{"compound": "Bi2 Co1 O6", "space_group": "P-31m", "method": "r²SCAN+rVV10", "remark": "other calculations of this phase find no net moment", "total spin moment per formula unit [μB]": 3.06}
{"compound": "PbGeO3 (lead metagermanate)", "space_group": "P-31c", "method": "r²SCAN+rVV10", "total spin moment per formula unit [μB]": 0.00}
{"compound": "Gd2RuPd", "space_group": "P4/mmm", "method": "r2SCAN", "remark": "the magnetic order is undecided", "total spin moment per formula unit [μB]": 6.90}
{"compound": "FeCo3Ni2", "space_group": "P-1", "method": "r2SCAN", "remark": "another spin order may be lower", "total spin moment per formula unit [μB]": 9.76}
{"compound": "Al2 Co1 Se4", "space_group": "I-42m", "method": "r²SCAN+rVV10", "total spin moment per formula unit [μB]": 0.00}
{"compound": "Mo1 N2 Zr1", "space_group": "P6_3/mmc", "method": "r2SCAN", "total spin moment per formula unit [μB]": 0.00}
{"compound": "B2 Be1 Nb2", "space_group": "P4/mbm", "method": "r2SCAN", "total spin moment per formula unit [μB]": 0.00}
{"compound": "Bi2 Ge15 Mo2 Si15 Sn30", "space_group": "P1", "method": "r2SCAN", "remark": "the magnetic order is undecided", "total spin moment per formula unit [μB]": 0.02}
{"compound": "Ba2 Si1 Te4", "space_group": "P2_1/m", "method": "r²SCAN+rVV10", "total spin moment per formula unit [μB]": 0.00}
{"compound": "Ba4 Hf1 O12 Ru2 Sn1", "space_group": "R-3m", "method": "N12", "remark": "another spin order may be lower", "total spin moment per formula unit [μB]": 4.0}
{"compound": "Ag2VSiO5", "space_group": "P4/nmm", "method": "r2SCAN", "remark": "another spin order may be lower", "total spin moment per formula unit [μB]": 1.00}
{"compound": "Ag1 Br5 K1 Mn1", "space_group": "C2/c", "method": "r²SCAN+U+rVV10", "total spin moment per formula unit [μB]": 0.00}
{"compound": "At1 Nd1 O1", "space_group": "P4/nmm", "method": "MS0", "remark": "another spin order may be lower", "total spin moment per formula unit [μB]": 3.0}
{"compound": "H1 Sc2 Te1", "space_group": "P4/nmm", "method": "r²SCAN+rVV10", "total spin moment per formula unit [μB]": 0.00}
{"compound": "HoTi2B6", "space_group": "P6/mmm", "method": "PBE", "remark": "4f moments left out", "total spin moment per formula unit [μB]": 0.00}
{"compound": "B2 Fe1 Nb2", "space_group": "P4/mbm", "method": "r2SCAN", "total spin moment per formula unit [μB]": 0.00}
{"compound": "S1 Sc6 Se2", "space_group": "P2_1/c", "method": "r2SCAN", "total spin moment per formula unit [μB]": 0.00}
{"compound": "Fe3Al (triiron aluminide)", "space_group": "Fm-3m", "method": "PBEsol", "total spin moment per formula unit [μB]": 5.95}
{"compound": "Cl4 Mn1 Rb1", "space_group": "R-3", "method": "r²SCAN+U", "total spin moment per formula unit [μB]": 4.00}
{"compound": "1T-manganese ditelluride", "method": "LDA", "total spin moment per formula unit [μB]": 2.21}
{"compound": "Ni1 P1 Rh1", "space_group": "P-62m", "method": "r2SCAN", "total spin moment per formula unit [μB]": 0.00}
{"compound": "Eu2 In6 Pb2 Rh1", "space_group": "P4/mmm", "method": "PBE+U", "total spin moment per formula unit [μB]": 0.00}
{"compound": "Co1 Cu2 O2 S2 Sr2", "space_group": "I4/mmm", "method": "r2SCAN", "total spin moment per formula unit [μB]": 0.00}
{"compound": "Ba3Y2H12", "space_group": "P4/mbm", "method": "r2SCAN", "total spin moment per formula unit [μB]": 0.00}
{"compound": "Ca2 H6 W1", "space_group": "R-3m", "method": "r2SCAN", "total spin moment per formula unit [μB]": 2.00}
{"compound": "Cd2Sn2SbP3", "space_group": "C2", "method": "r2SCAN", "total spin moment per formula unit [μB]": 0.00}
{"compound": "Ni1 Pd3", "space_group": "P4/nmm", "method": "PBEsol", "total spin moment per formula unit [μB]": 1.45}
{"compound": "Co2 Ta1 Ti1", "space_group": "P4/mmm", "method": "r2SCAN", "total spin moment per formula unit [μB]": 2.83}
{"compound": "Co2 Pd1 Pt1", "space_group": "P4/mmm", "method": "r2SCAN", "total spin moment per formula unit [μB]": 5.0}
{"compound": "N8 Ti3 Y5", "space_group": "R-3m", "method": "r2SCAN", "total spin moment per formula unit [μB]": 0.00}
{"compound": "Cu4 Lu1 O8 Y1", "space_group": "I-4", "method": "BEEF-vdW", "remark": "another spin order may be lower", "total spin moment per formula unit [μB]": 1.86}
{"compound": "F6 Ni3 O6 Sc4", "space_group": "I-43m", "method": "PBE+U", "remark": "another spin order may be lower", "total spin moment per formula unit [μB]": 1.99}